Calculated properties

r²SCAN run on B4 magnesium selenide (remark: signs depend on the cell's orientation) finished: SHG coefficient d31 = -1.53 pm/V, SHG coefficient d33 = 1.35 pm/V
r²SCAN run on CaLa2S4 (calcium lanthanum sulfide) (I-42d, No. 122) (remark: signs depend on the cell's orientation) finished: SHG coefficient d14 = 5.14 pm/V
r²SCAN run on Nd(HCO2)3 (R3m) (remark: signs depend on the cell's orientation) finished: SHG coefficient d22 = 2.41 pm/V, SHG coefficient d33 = -0.64 pm/V, SHG coefficient d31 = -0.01 pm/V
r²SCAN run on SrLaSbTe (R3m, No. 160) (remark: signs depend on the cell's orientation) finished: SHG coefficient d22 = 23.2 pm/V, SHG coefficient d33 = 12.8 pm/V, SHG coefficient d31 = -7.90 pm/V
r²SCAN run on ordered CdTe0.75S0.25 (Pmm2, No. 25) (remark: signs depend on the cell's orientation) finished: SHG coefficient d32 = -52.9 pm/V, SHG coefficient d31 = 47.1 pm/V, SHG coefficient d33 = -1.80 pm/V
r²SCAN run on Ag2GeSe2S (Cmc21) (remark: signs depend on the cell's orientation) finished: SHG coefficient d33 = 97.1 pm/V, SHG coefficient d32 = -65.7 pm/V, SHG coefficient d31 = -63.0 pm/V
r²SCAN run on Bi3InS6 (Cmc21, No. 36) (remark: signs depend on the cell's orientation) finished: SHG coefficient d33 = -51.2 pm/V, SHG coefficient d31 = 21.1 pm/V, SHG coefficient d32 = 15.5 pm/V
r²SCAN run on GaVO4 (gallium vanadate) (Pnc2, No. 30) (remark: signs depend on the cell's orientation) finished: SHG coefficient d33 = -23.9 pm/V, SHG coefficient d32 = -18.1 pm/V, SHG coefficient d31 = -11.7 pm/V
r²SCAN run on InTe (indium monotelluride) (R3m, No. 160) (remark: signs depend on the cell's orientation) finished: SHG coefficient d22 = 65.1 pm/V, SHG coefficient d31 = -4.26 pm/V, SHG coefficient d33 = -2.09 pm/V
r²SCAN run on TlClO3 (thallium chlorate) (R3m, No. 160) (remark: signs depend on the cell's orientation) finished: SHG coefficient d33 = 3.16 pm/V, SHG coefficient d22 = 1.82 pm/V, SHG coefficient d31 = -1.75 pm/V
r²SCAN run on Ge4SiS6 (Cc, No. 9) (remark: signs depend on the cell's orientation) finished: SHG coefficient d33 = -14.7 pm/V, SHG coefficient d11 = -11.4 pm/V, SHG coefficient d31 = 7.59 pm/V, SHG coefficient d32 = 6.98 pm/V, SHG coefficient d13 = 1.66 pm/V, SHG coefficient d12 = 1.12 pm/V
r²SCAN run on Zn2Ti3O8 (P63mc, No. 186) (remark: signs depend on the cell's orientation) finished: SHG coefficient d33 = 4.38 pm/V, SHG coefficient d31 = -2.26 pm/V
r²SCAN run on Bi12GeO20 (I23) (remark: signs depend on the cell's orientation) finished: SHG coefficient d14 = 4.32 pm/V
r²SCAN run on AgGaP2S6 (C2, No. 5) (remark: signs depend on the cell's orientation) finished: SHG coefficient d22 = -8.82 pm/V, SHG coefficient d16 = 4.79 pm/V, SHG coefficient d23 = 0.67 pm/V, SHG coefficient d14 = -0.24 pm/V
r²SCAN run on Sr(AsF6)2 (strontium hexafluoroarsenate) (I-42d, No. 122) (remark: signs depend on the cell's orientation) finished: SHG coefficient d14 = 0.01 pm/V
r²SCAN run on ordered Mg0.75Zn0.25O (P-43m, No. 215) (remark: signs depend on the cell's orientation) finished: SHG coefficient d14 = -1.71 pm/V